With r²SCAN, we obtain for Ca2InO6Ta (P21/c, monoclinic) a net moment per formula unit of 0.00 μB. Calculations on Ba2Si (Pnma, orthorhombic) with PBE yield a net moment per formula unit of 0.00 μB. Calculations on VFeRuGe (F-43m) with r²SCAN yield a net moment per formula unit of 0.00 μB. With rev-vdW-DF2, we obtain for HfSe6SnV (P3m1, trigonal) (remark: another spin order may be lower) a net moment per formula unit of 1.11 μB. Calculations on F6Li2MoNa (R-3, rhombohedral) with r2SCAN+rVV10 (remark: another spin order may be lower) yield a net moment per formula unit of 3.0 μB. With r²SCAN, we obtain for Ca2Ga4Sr (Immm, orthorhombic) a net moment per formula unit of 0.00 μB. With r2SCAN+rVV10, we obtain for AgAl5Se8 (F-43m, cubic) a net moment per formula unit of 0.00 μB. Calculations on Fe2PdCu (P3m1) with PBEsol (remark: another spin order may be lower) yield a net moment per formula unit of 5.55 μB. Calculations on Pb3BiRu4O14 (C2) with r²SCAN (remark: the magnetic order is undecided) yield a net moment per formula unit of 0.00 μB. Calculations on CoF6Sn (R-3, rhombohedral) with SCAN+rVV10 (remark: other calculations of this phase find no net moment) yield a net moment per formula unit of 3.00 μB. Calculations on B2CrMg2MnY4 (I4/mmm, tetragonal) with AM05+SOC (remark: another spin order may be lower) yield a net moment per formula unit of 4.54 μB. Calculations on C2LaSc (P42/mmc, tetragonal) with r2SCAN+rVV10 yield a net moment per formula unit of 0.00 μB. Calculations on YScB4 (P6/mmm) with r²SCAN yield a net moment per formula unit of 0.00 μB. With HSE06, we obtain for Ga2SnTe (I-42d) a net moment per formula unit of 0.00 μB. With r²SCAN, we obtain for Ca3La2GeSb3 (P63/mcm) a net moment per formula unit of 0.00 μB. With r2SCAN+U, we obtain for Co5Fe3O24P6 (P-1, triclinic) a net moment per formula unit of 0.00 μB. Calculations on La2MgRu2 (C2/c, monoclinic) with r²SCAN yield a net moment per formula unit of 0.00 μB. Calculations on Na2Nb2O8SrTa2 (Amm2, orthorhombic) with HSE06 yield a net moment per formula unit of 0.00 μB. Calculations on Pr2O2S (P-3m1) with PBEsol+U+SOC (remark: other calculations of this phase find no net moment) yield a net moment per formula unit of 3.87 μB. Calculations on Co2CsO4Rb (I-4, tetragonal) with r2SCAN+U yield a net moment per formula unit of 0.00 μB. Calculations on Ni3S2 (R32, rhombohedral) with r2SCAN+D3 yield a net moment per formula unit of 0.00 μB. With r²SCAN, we obtain for AsCsNa2 (Fm-3m, cubic) a net moment per formula unit of 0.00 μB. With r²SCAN, we obtain for chalcopyrite CuInSe2 (I-42d, tetragonal) a net moment per formula unit of 0.00 μB. Calculations on AgCuI2 (I-42d, tetragonal) with r2SCAN+rVV10 yield a net moment per formula unit of 0.00 μB.